First-principles data

* Li2USe3 (C2/m): r2SCAN meta-GGA D(EF) 0.17 per eV per atom
* Mg4Ni5Bi4 (R3m): r2SCAN meta-GGA n(Ni 3d) per atom summed over filled states 9.1, centre of gravity of the occupied Ni 3d states with respect to the Fermi energy -1.64 eV, n(Bi 6s) per atom summed over filled states 1.8, centre of gravity of the occupied Bi 6s states with respect to the Fermi energy -11.59 eV, n(Bi 6p) per atom summed over filled states 4.1, centre of gravity of the occupied Bi 6p states with respect to the Fermi energy -3.61 eV
* monoclinic Zr4P2Se3S (Pm), uniaxially strained by -2.25% along [100]: r2SCAN+D3(BJ) (remark: without LO-TO splitting) ω_max(Γ) 388 1/cm
* tetragonal Cu4PdS4 (I-42m): r2SCAN meta-GGA real relative permittivity (n² − k²) at 633 nm -4.1, imaginary part of the dielectric function at 633 nm 3.6
* hexagonal SrAgBi (P6_3/mmc), holes: r2SCAN+SOC (remark: The undoped crystal's own electrons and holes change the coefficient by 10 μV/K or more up to 10¹⁹ per cm³ at 300 K, up to 10²⁰ at 600 K and up to 10²⁰ at 900 K, and the second set's often at heavier doping and lower temperature too. Those values, of which some even have their sign reversed, hang on the overlap, and on giving electrons and holes the same relaxation time. r2SCAN can close a real gap) (S²σ/τ)_max at room temperature 1.8 ×10¹⁰ W/(m K² s), (S²σ/τ)_max at T = 600 K 4.1 ×10¹⁰ W/(m K² s), (S²σ/τ)_max at T = 900 K 8.9 ×10¹⁰ W/(m K² s)
* hexagonal CsV3O6(TeO3)2 (P6_3): r2SCAN meta-GGA electron eff. mass (ab plane) 29 m0, me* along c 8.0 m0
* monoclinic Zn2Sn2As3P (C2), O_P: r2SCAN+rVV10 with HSE06 band edges (remark: further charges may be stable) 300 K emission peak width (FWHM) for capture of a VBM hole by the 0 charge state 0.21 eV
* orthorhombic Ca2CuF6 (Cmce): r2SCAN meta-GGA E_above_hull 4 meV per atom, atomisation energy per atom 4.93 eV atom⁻¹, mass density 3.71 g/cm3
* tetragonal BiMgO2F (P4mm): r2SCAN+rVV10 E_above_hull 9 meV per atom, atomisation energy per atom 4.62 eV atom⁻¹, mass density 6.81 g/cm3, formation enthalpy with spin-orbit coupling -2.346 eV atom⁻¹
* monoclinic La3Mg (C2/m): r2SCAN meta-GGA ρλ along the worst axis 26.1 ×10⁻¹⁶ Ω m²
* tetragonal K3TlBr4 (I4/mmm): r2SCAN+rVV10 shifted to the HSE06 gap n⊥c (λ = 589 nm) 1.85, n (E ∥ c, λ = 589 nm) 1.81
* trigonal Co2Al (P-3m1): r2SCAN meta-GGA (remark: metallic, and in good metals electrons carry most of the heat) K/G 1.64, vl 6.77 km s⁻¹, sound velocity vT (shear mode) 3.93 km s⁻¹, mean sound velocity vm 4.36 km s⁻¹, characteristic Debye temperature Θ 576 K, amorphous limit of the lattice thermal conductivity 1.6 W/(m·K)
* Hg2CdTe2S (Cmc21), at 300 K: r2SCAN+rVV10 lattice contribution to the thermal conductivity 0.43 W/(m·K), κ_lat without phonon-isotope scattering 0.43 W/(m·K), phonon thermal conductivity for a grain size of 100 nm 0.36 W/(m·K), lattice thermal diffusivity (D_lat) 0.34 mm²/s, isochoric volumetric heat capacity 1.28 MJ/(m³ K), anharmonic linewidth/frequency (heat-capacity-weighted, %) 7.4
* monoclinic Ba2CaGa2P4 (C2/m): r2SCAN+rVV10 ΔEf -1.05 eV atom⁻¹
* tetragonal NiGe4 (I4/mmm): r2SCAN meta-GGA Ge quadrupolar coupling constant CQ (absolute value) 26.0 MHz, highest-frequency Ge NQR line 4.32 MHz
* double perovskite NaLaMgTeO6: HSE06 hybrid DFT high-frequency dielectric constant 3.45, optical index n 1.86, double refraction 0.057, below-gap reflectance 0.090, electronic contribution to the polarizability 13.0 Å³ per formula unit
* β-pyrochlore KOs2O6: HSE06 hybrid DFT ΔEf -1.08 eV atom⁻¹
* monoclinic Mg6Se5S (C2/m), S_i, in the growth limit that most favours this defect: r2SCAN with HSE06 band edges (remark: further charges may be stable) formation energy (charge 0, Fermi level at VBM) 1.81 eV, formation energy (charge -1, Fermi level at VBM) 5.44 eV, formation energy (charge -2, Fermi level at VBM) 8.35 eV
* cubic CaLaAuGe (F-43m): r2SCAN meta-GGA spectral position of the reflectivity minimum 660 nm, reflectance at the dip 47 %
* hexagonal La2O3 (P-3m1), Si on La's site: PBE0 (+1/-1) transition level above the valence band 5.05 eV
* triclinic Y2ZnCrO6 (P-1): r2SCAN+U depth of the opposite-spin VBM below the overall VBM 0.28 eV, energy separation between the spin-up and spin-down conduction band minima 1.57 eV
* trigonal Mo3SSe5 (P3m1): r2SCAN+rVV10 lowest q = 0 optical phonon frequency ν_opt (minus sign if imaginary) 18.08 1/cm
* monoclinic Li4CoSiO6 (C2): r2SCAN+U hole effective mass along [101] 1.2 m0, hole effective mass along b 2.6 m0, hole effective mass at 3° from [10−1] 12 m0
* monoclinic Ta5Sb (P2/m): SCAN calculated bandgap 0.00 eV